Calculations on InBiCl₆ (space group No. 149) with vdW-DF (remark: without LO-TO splitting) yield an ω_max(Γ) of 243 cm^-1.
Calculations on the (011) surface plane of C₂H₈Br₃CuNO (space group No. 2) (top layer Cu, then OH, from the bulk band edges) with r2SCAN+rVV10 yield an E_vac − E_VBM of 6.54 eV.
With r2SCAN meta-GGA, we obtain for the Ir 4f core level of Ca2Ir2O7 (space group Fd-3m) (reference: iridium, in space group 225) an EB referred to the Fermi level of 61.60 eV, a chemical shift of the core level of 0.80 eV, an initial-state contribution to the binding energy shift of 1.02 eV and a relaxation contribution to the binding energy shift of -0.21 eV.
Calculations on BaSr8Ca2 (space group C2/m) with r2SCAN meta-GGA yield an EFG asymmetry (Ba) of 0.10 and an EFG asymmetry (Ca) of 0.71.
Calculations on the (110) surface plane of LiCa₂C₃H (space group No. 127) (top layer Ca, then C, from the bulk band edges) with r2SCAN meta-GGA yield a surface electron affinity of 1.65 eV.
Calculations on TiSi₅C₆ (space group No. 156) with PET-OMat-S (machine-learned potential) yield a softest optical mode frequency at q = 0 (negative if unstable) of 89.87 cm^-1.
With HSE06 hybrid DFT, we obtain for the (001) surface plane of C₁₈H₁₂CuKN₂O₂ (space group No. 2) (top layer H (out of CH), then H, H (out of CH), C, C, C, C (out of CH), 2 H, C, C (out of CH) and CH, from the bulk band edges) a surface electron affinity of 2.11 eV.
Calculations on a random alloy of Hf0.367Zr0.633S3 (space group P21/m) with r2SCAN+rVV10 yield a formation energy of -1.42 eV per atom.
Calculations on Ta₂Te₃ (space group No. 12) (-1.5% uniaxial strain parallel to [010]) with r2SCAN+D3(BJ) yield a DOS within ~0.2 eV of EF of 0.406 states/eV per atom, an E_strain of 2.371 meV per atom and a σ (uniaxial, tension positive) of -1.483 GPa.
Calculations on LaPdAl₂Ge (space group No. 107) with r2SCAN meta-GGA yield a stiffness coefficient c11 of 153 GPa, a stiffness coefficient c12 of 61.4 GPa, a stiffness coefficient c13 of 67.1 GPa, a stiffness coefficient c33 of 158 GPa, a stiffness coefficient c44 of 59.8 GPa and a stiffness coefficient c66 of 62.1 GPa.
Calculations on LiTaO3 (space group Cmcm) with r2SCAN meta-GGA yield a cohesive energy including spin-orbit coupling of 6.41 eV per atom.
Calculations on In₃Bi (space group No. 123) with r2SCAN+rVV10 yield an electronic density of states N(EF) with SO coupling of 0.55 per eV per atom.
With r2SCAN+rVV10, we obtain for SrCa5Po6 (space group C2/m) an EFG Vzz (Sr) of 0.11 ×10²¹ V/m², an EFG asymmetry (Sr) of 0.69, an absolute value of the nuclear quadrupole coupling constant of strontium of 0.811 MHz and a highest Sr NQR frequency of 0.130 MHz.
With r2SCAN + spin-orbit coupling, we obtain for SrCuOSe (space group P63mc) an orbital moment μL of Cu for spins parallel to the c axis of 0.013 Bohr magnetons, an orbital moment μL of O for spins parallel to the c axis of 0.001 Bohr magnetons and an orbital moment of Cu for a-axis magnetisation of 0.037 Bohr magnetons.
With r2SCAN+rVV10, we obtain for a film of cubic CdS (110) on Ba₂PdF₆ (100) an ideal work of separation (W_sep) of 0.851 J m-2, a shortest interatomic distance across the interface of 2.26 Å and an interfacial dipole of 1.50 eV.
Calculations on CdSnAsP (space group R3m) with r2SCAN+rVV10 yield a Cd 4d contribution to N(EF) in states per eV per Cd atom of 0.007, a Sn 5s contribution to N(EF) in states per eV per Sn atom of 0.009, a Sn 5p contribution to N(EF) in states per eV per Sn atom of 0.007, an As 4s contribution to N(EF) in states per eV per As atom of 0.004, an As 4p contribution to N(EF) in states per eV per As atom of 0.033 and a P 3p contribution to N(EF) in states per eV per P atom of 0.098.
Calculations on the (20-1) surface plane of C₆H₈ClCuN₂ (space group No. 15) (top layer half a plane of H, then NH, C, C, C, H, CuC, 2 H, HCl, CH, C, N, N, C, CH, HCl, 2 H, CuC, H, C, C, C, NH, 4 H and NH, from the bulk band edges) with r2SCAN+rVV10 yield an E_vac − E_VBM of 5.11 eV.
With HSE06 hybrid DFT, we obtain for CoCu₅ (space group No. 65) a DOS within ~0.2 eV of EF of 0.250 states/eV per atom, a spin polarization near the Fermi level of -7.84 % and a largest local spin magnetic moment μ_spin of 2.000 Bohr magnetons.
When Er3CuSiS7 (P63) is measured, the density is 5.785 g/cm³ (hexagonal, calculated from X-ray cell). With r2SCAN meta-GGA, we obtain for Er₃CuSiS₇ (space group No. 173) a G of 37.2 GPa, a Young's modulus of 95.5 GPa, a Poisson ratio (ν) of 0.29, a mass per unit volume of 5.77 g/cm³, a K of 72.1 GPa and an AU of 0.78.
Calculations on La₂MoO₆ (space group No. 142) with r2SCAN meta-GGA yield a lattice thermal conductivity along the most conductive direction at room temperature (BTE, r2SCAN) of 3.44 W/(m K).
Calculations on VWB₂ (space group No. 44) with DFT (PBEsol) yield a formation energy of 0.06 eV per atom.
Calculations on P42/mnm IrO2(100) on I41/amd Sn(100) with r2SCAN+rVV10 yield an ideal work of separation (W_sep) of 2.28 J m-2, a shortest interatomic distance across the interface of 2.07 Å and a contact potential Vc of 2.08 eV.
Calculations on rhombohedral chromium(III) sulfide (at a temperature of 600 K) with r2SCAN meta-GGA yield a 50% quantile of the κL-weighted phonon frequency distribution of 79 cm^-1 and a 90% quantile of the κL-weighted phonon frequency distribution of 158 cm^-1.
Calculations on Ba₂MgReN₄ (space group No. 11) (at a temperature of 600 K) with r2SCAN meta-GGA (remark: metallic, and in good metals electrons carry most of the heat; the lattice part leaves out scattering by electrons, so may be too high) yield an a-axis lattice thermal conductivity of a single 100 nm grain of 1.4 W/(m K), a κL along b in a single 100 nm grain of 1.9 W/(m K) and a grain-interior phonon thermal conductivity parallel to c at 100 nm grain size of 1.8 W/(m K).